First-principles data

We ran r2SCAN on SrPt₂Zn₃ in P6/mmm and found that its volume of the conventional unit cell (6 atoms) is 110.5 Å³ and its volume per atom is 18.42 Å³.

We ran r2SCAN+rVV10 on LiOsO₄ in P2/c and found that its volume of the conventional unit cell (12 atoms) is 127.6 Å³.

We ran rev-vdW-DF2 on ZrBrCl2 in Amm2 and found that its volume of the conventional unit cell is 449.0 Å³ and its number of formula units Z is 4.

When FeCu₃ in I4/mmm is calculated with PBEsol, the volume of the conventional unit cell is 91.18 Å³, the number of atoms in the cell is 8 and the volume per atom is 11.40 Å³.

We ran MACE-MPA-0 (machine-learned potential) on Rb₃BrI₂ in P3̄m1 and found that its volume of the conventional unit cell is 290.8 Å³ and its number of atoms in the cell is 6.

We ran MACE-MPA-0 (machine-learned potential) on TiSnSe in P3m1 and found that its volume of the conventional unit cell (3 atoms) is 64.83 Å³.

When Na3OCl in Pm-3m is calculated with PET-OMAD-S (machine-learned potential), the volume of the conventional unit cell is 90.35 Å³ and the number of formula units Z is 1.

We ran PET-OMat-S (machine-learned potential) on AlBAsSb in Pmm2 and found that its volume of the conventional unit cell is 85.12 Å³ and its number of formula units Z is 1.